DFT results

formula & space group & functional & unit-cell volume [Å³] & number of formula units Z & volume per atom [Å³] \\
\hline
monoclinic GaIn3N4 & #8 & PBEsol & 230.5 & 2 & 14.40 \\